DFT results

| Compound | Symmetry | Theory | Curie Weiss temperature [K] |
|---|---|---|---|
| C8H8Cu3Na2O16 | P-1 | r2SCAN+U+rVV10 | -72 |